{"compound": "Ni₂Pt₂SnSi", "space_group": "P4mm, No. 99", "method": "DFT-r2SCAN", "absorption cross section per particle volume (C_abs/V) for a small sphere immersed in water, 400 to 700 nm [μm²/μm³]": 14, "absorption cross section per particle volume (C_abs/V) for a small sphere immersed in water, 700 to 1350 nm [μm²/μm³]": 4.5}
{"compound": "SrGe4O9", "space_group": "P321", "system": "electrons", "method": "HSE06 + SOC", "maximum power factor divided by relaxation time at 300 K [×10¹⁰ W/(m K² s)]": 2.6, "maximum power factor divided by relaxation time at 600 K [×10¹⁰ W/(m K² s)]": 7.0, "maximum power factor divided by relaxation time at 900 K [×10¹⁰ W/(m K² s)]": 13}
{"compound": "KCd4P3", "space_group": "R-3m", "method": "DFT-r2SCAN", "electric field gradient Vzz at K [×10²¹ V/m²]": -1.06, "quadrupole asymmetry parameter for potassium": 0.00, "magnitude of e²qQ/h at the K site [MHz]": 1.55, "highest K NQR frequency [MHz]": 0.774}
{"compound": "Zr₃PTe₃", "space_group": "P2₁/m, No. 11", "method": "r2SCAN+rVV10", "incompressibility [GPa]": 62}
{"compound": "SrCaZnGe", "space_group": "F-43m, No. 216", "method": "DFT-r2SCAN", "−ε1/ε2 at 633 nm": 0.40, "opaque-surface solar absorptance α_sol [%]": 38, "daylight transmission at 10 nm thickness [%]": 31, "average interband dielectric loss factor ε″ over the 800–2500 nm band": 52}
{"compound": "HfIrIn", "space_group": "P-62m, No. 189", "method": "DFT-r2SCAN", "spin contribution to the total magnetic moment with SOC [μB per formula unit]": 0.04}
{"compound": "YCo₂B₂", "space_group": "I4/mmm, No. 139", "method": "r2SCAN+rVV10", "intermediate-to-maximum principal plasma frequency ratio": 0.77, "fraction of incident solar radiation absorbed by a flat surface [%]": 47, "luminous transmittance in daylight (10 nm film) [%]": 32, "−ε1/ε2 at 633 nm": 0.00, "reflectance (633 nm) [%]": 51, "absolute reflectance anisotropy between polarizations at 633 nm [points]": 0}
{"compound": "Li2CaP2O7", "space_group": "R32", "method": "DFT-HSE06", "calculated band gap Eg [eV]": 6.93}
{"compound": "Cs₂TlMgCl₅", "space_group": "Immm, No. 71", "method": "r2SCAN+rVV10", "conduction-band effective mass along a [m_0]": 0.89, "me* along b [m_0]": 1.4, "electron effective mass along c [m_0]": 1.6}
{"compound": "alpha-GeTe", "space_group": "R3m", "system": "Mo substituting for Ge, 1 in 16", "method": "PBEsol+DMFT", "largest lasting magnetic moment of any d shell in the paramagnetic regime [μ_B]": 3.248, "instantaneous d-shell moment (maximum over sites) [μ_B]": 3.466}
{"compound": "RhGaS", "space_group": "Pmn2₁, No. 31", "system": "uniaxial strain ε = +1% along [010]", "method": "DFT-PBEsol", "softest optical mode frequency at q = 0 (negative if unstable) [cm-1]": 83.22}
{"compound": "Co3Zn2Ge2", "system": "(0001) film, about 13 Å thick (on the ordered crystal's own axes)", "method": "DFT-PBEsol", "WF [eV]": 4.27}
{"compound": "CrCo₅As", "space_group": "P4/mmm, No. 123", "method": "DFT-r2SCAN", "partial DOS of Cr 3d states at EF per eV and Cr atom": 0.29, "partial DOS of Co 3d states at EF per eV and Co atom": 1.00, "partial DOS of As 4s states at EF per eV and As atom": 0.018, "partial DOS of As 4p states at EF per eV and As atom": 0.071}
{"compound": "Ti4Rh3Cu4", "space_group": "Immm", "method": "DFT-r2SCAN", "remark": "metallic, and in good metals electrons carry most of the heat", "ratio of bulk to shear moduli (K/G)": 2.82, "vl [km s⁻¹]": 5.68, "transverse sound velocity [km s⁻¹]": 2.78, "average sound velocity [km s⁻¹]": 3.13, "Debye temperature (ΘD) [K]": 389, "glass limit of κ_lat [W/m-K]": 1.1}
{"compound": "CaIrSi₂", "space_group": "Cmcm, No. 63", "method": "DFT-r2SCAN", "formation energy [eV/atom]": -0.80}
{"compound": "CoTe2", "space_group": "Pbca", "system": "(010) surface", "method": "r2SCAN+rVV10", "surface energy σ [J/m^2]": 0.58}